Calculated properties

## Au2Zn3 (space group Cmcm)
r²SCAN results
orbital-resolved DOS at E_F for Au 5d (eV⁻¹ per Au atom): 0.053
orbital-resolved DOS at E_F for Zn 3d (eV⁻¹ per Zn atom): 0.005

## Y3Pd2Cu4 (space group C2/m)
r²SCAN results
V_zz at the Pd nucleus: 7.80 ×10²¹ V/m²
Pd quadrupolar asymmetry parameter η_Q: 0.64
abs(C_Q) for Pd: 124 MHz
highest nuclear quadrupole resonance frequency of palladium: 35.0 MHz

## In2Ge2O7 (space group Fd-3m), O vacancy defect (Vac_O), at (0.42, 0.12, 0.12), Wyckoff 48f, defect E_form minimized over allowed chemical potentials
r2SCAN with HSE06 band edges results
remark: further charges may be stable
formation energy with the Fermi level at midgap: -1.54 eV

## Al2Sn2O7 (space group C2/c)
SevenNet-l3i5 (machine-learned potential) results
E_form: -2.15 eV per atom

## wolframite-type ZnWO4
r²SCAN results
energy of the self-trapped electron level below the conduction band edge: 0.68 eV
stabilization energy due to electron self-trapping: 0.10 eV
depth of the small electron polaron state localised on tungsten: 0.68 eV

## CsHgAuS2 (space group Cmme)
r2SCAN+rVV10 results
theoretical smallest direct gap including spin–orbit coupling (SOC): 1.87 eV

## Ta4AuAlC2 (space group P-6m2)
r²SCAN results
lightness (L*): 77
CIELAB red-green coordinate a*: 2
b* (CIELAB color): 9
CIE 1976 a,b chroma: 9

## PtTeSe on MoSTe
r2SCAN+rVV10 results
remark: unreliable, as it has next to no gap
interface binding energy: 16.71 meV Å⁻²
interlayer spacing: 3.625 Å

## CsKPdBr4 (space group Pmmm)
r2SCAN+rVV10 results
bulk modulus K: 13 GPa

## HfCu4Ag (space group F-43m)
r²SCAN results
V/N: 13.7 Å3/atom

## LaY4S5 (space group Immm)
r²SCAN results
theoretical band-gap energy: 0.00 eV

## Tl2HgBr8 (space group C2/m)
HSE results
theoretical band-gap energy: 2.19 eV

## CoRu2PdGe4 (space group Pm)
PET-OMat-S (machine-learned potential) results
bulk modulus K: 157 GPa

## NdBi2O4Br (space group P4/mmm), Nd vacancy
r2SCAN with HSE06 band edges results
remark: further charges may be stable
zero-phonon transition energy for electron capture by the q = -2 defect: 1.18 eV
relaxation energy E_rel (electron capture, initial charge -2): 1.04 eV
avg. phonon energy (e⁻ capture at q = -2): 36 meV
lower bound on the electron–phonon coupling strength (Huang–Rhys S) for electron capture at defect charge -2: 28.5
classical activation energy for non-radiative electron capture by a centre of charge -2: 0.00 eV

## Sr2Cu(SeO3)2Cl2 (space group P21/c)
r2SCAN+U results
E_above_hull: 2 meV atom⁻¹
ρ_calc: 4.42 g/cm³

## ordered Mg0.5Cd0.5Te (space group R3m), n-type conduction
r2SCAN + SOC results
maximum power factor divided by relaxation time at 300 K: 1.5 ×10¹⁰ W/(m K² s)
maximum power factor divided by relaxation time at 600 K: 4.1 ×10¹⁰ W/(m K² s)
maximum power factor divided by relaxation time at 900 K: 7.6 ×10¹⁰ W/(m K² s)